With r²SCAN, we obtain for orthorhombic NaZnSn$_2$ (No. 20) a cell volume of 418.1 Å³, a number of atoms in the cell of 16 and a volume per atom of 26.13 Å³.
With r²SCAN, we obtain for tetragonal Ni$_3$Zn (No. 139) a cell volume of 88.24 Å³, a number of atoms in the cell of 8 and a volume per atom of 11.03 Å³.
Calculations on rhombohedral lanthanum aluminum oxide (No. 148) with PET-MAD-S 1.6 (machine-learned potential) yield a cell volume (hexagonal axes) of 372.1 Å³ and a number of atoms in the cell of 30.
With HSEsol, we obtain for cubic Ti$_3$SnC (No. 221) a cell volume of 72.76 Å³, a number of atoms in the cell of 5 and a volume per atom of 14.55 Å³.
Calculations on tetragonal Mg$_9$InSi$_2$ (No. 123) with PBEsol yield a cell volume of 239.8 Å³ and a number of formula units Z of 1.
Calculations on trigonal Rb$_6$OTe$_2$ (No. 164) with SevenNet-l3i5 (machine-learned potential) yield a cell volume of 346.4 Å³ and a number of atoms in the cell of 9.
Calculations on rhombohedral cadmium hexafluorozirconate (No. 148) with PBEsol (remark: doubtful) yield a cell volume (hexagonal axes) of 446.6 Å³, a number of formula units Z of 3 and a volume per atom of 18.61 Å³.
With PET-OMat-S (machine-learned potential), we obtain for TiRuNi2Si8 (Cmmm) a cell volume (24 atoms) of 347.4 Å³ and a volume per atom of 14.47 Å³.
Calculations on ordered CdSe0.25S0.25Te0.5 (No. 82) with SevenNet-l3i5 (machine-learned potential) yield a cell volume (16 atoms) of 510.8 Å³ and a volume per atom of 31.92 Å³.
Calculations on orthorhombic Cd$_3$Mg$_2$S$_4$Se (No. 44) with PET-MAD-S 1.6 (machine-learned potential) yield a cell volume of 396.8 Å³ and a number of formula units Z of 2.
With PET-OMAD-S (machine-learned potential), we obtain for rhombohedral La$_2$WS$_6$ (No. 148) a cell volume (hexagonal axes) of 609.3 Å³ and a number of formula units Z of 3.
With r²SCAN, we obtain for rhombohedral ZrTiAs$_2$ (No. 160) a cell volume (hexagonal axes) of 227.9 Å³ and a number of formula units Z of 3.